Crystal & Space group & System & Theory & Result \\
\hline
C4H4CuN4O6 & Pmna & - & r2SCAN+rVV10 & elastic constant C11 135 GPa; elastic constant C12 7.3 GPa; elastic constant C13 4.6 GPa; elastic constant C22 34.5 GPa; elastic constant C23 22.9 GPa; elastic constant C33 44.9 GPa \\
LaAl4Cm3O12 & R32 & - & r2SCAN meta-GGA & m_e* 24.00 m0 \\
N8Sc3Zr5 & R-3m & compare: mixture & RPBE against the same mixture relaxed again & E_RPBE(compound) − E_RPBE(competing-phase mixture) 4 meV/atom \\
Hf2BTe & R-3m & - & r2SCAN meta-GGA & principal component of the electric field gradient at the hafnium site 5.95 ×10²¹ V/m²; (V_xx − V_yy)/V_zz at the Hf site 0.00; size of the Hf NMR quadrupolar coupling C_Q 485 MHz; highest ν_NQR(Hf) 104 MHz; principal component of the electric field gradient at the boron site 0.10 ×10²¹ V/m²; (V_xx − V_yy)/V_zz at the B site 0.00 \\